First-principles data

| formula | symmetry | system | functional | remark | result |
|---|---|---|---|---|---|
| CaTaWO6 | P4_2nm, no. 102 | - | r2SCAN+U | - | mean spins with what they induce (W) 1 μB |
| Y4AuC2 | Cmcm, no. 63 | - | r2SCAN meta-GGA | - | electrons per atom (filled shells, Y 4d) 1.9; electrons per atom (filled shells, Au 5d) 9.6; band centre from the Fermi level (filled shells, Au 5d) -5.04 eV; electrons per atom (filled shells, C 2p) 3.4; band centre from the Fermi level (filled shells, C 2p) -1.49 eV |
| FeSbO4 | Cmmm | - | PBEsol+U | - | largest spin moment on one atom 4.415 μB |
| beta-HfNBr | - | at a temperature of 300 K | r2SCAN+rVV10 | - | frequency below which heat is carried (50%) 80 cm-1; frequency below which heat is carried (90%) 150 cm-1 |
| Ba2CaWO6 | I4/m | Ca vacancy | r2SCAN with HSE06 band edges | - | transition level below conduction band (+4/+3) 3.17 eV; transition level above valence band (+3/-2) 1.45 eV; transition level below conduction band (+3/-2) 2.87 eV |
| BaMn2PbGe | Cmcm, no. 63 | - | MACE-MPA-0 (machine-learned potential) | not the ground state | bulk modulus 43 GPa |
| Sc4NiPt5 | C2/m, no. 12 | - | r2SCAN meta-GGA | - | states at the Fermi level 0.57 per eV per atom |
| WSiGe | P3_212, no. 153 | - | PET-OMat-S (machine-learned potential) | - | formation energy -0.01 eV per atom |
| Ag8Zn3Sc4VF28 | P-1, no. 2 | - | r2SCANh | the magnetic order is undecided | largest atomic moment 2.22 μB; magnetisation 0.06 T |
| MnCr2Co3 | C2/m, no. 12 | same cell size and shape as MnPt2Co3 | HISS | doubtful: the cell isn't fully relaxed | density of states within about 0.2 eV of the Fermi level 0.361 states/eV per atom; spin polarisation near the Fermi level -26.20 %; largest spin moment on one atom 4.327 μB |
| La3CoNi | C2/m, no. 12 | - | r2SCAN meta-GGA | - | magnetic moment 0.09 μB per atom |
| RbRhF4 | C2/c, no. 15 | - | r2SCAN meta-GGA | - | field gradient Vzz (Rb) 1.41 ×10²¹ V/m²; field gradient's asymmetry (Rb) 0.63; quadrupole coupling size (Rb) 4.55 MHz; highest NQR line (Rb) 2.42 MHz; field gradient Vzz (Rh) -10.7 ×10²¹ V/m²; field gradient's asymmetry (Rh) 0.07 |